rhombohedral AgCu7 (space group R-3m, no. 166)
functional: EAM (force field)
volume per atom: 12.7 Å^3/atom

HgGe2Bi2 (space group P-3m1)
functional: r2SCAN+rVV10
volume per atom: 31.3 Å^3/atom